formula	space group	case	functional	vertical relaxation of surface aluminum (negative towards the centre of the slab) [Å]
Ru2Al3	I4/mmm	(103) surface, ending in Al over Ru	r2SCAN meta-GGA	-0.07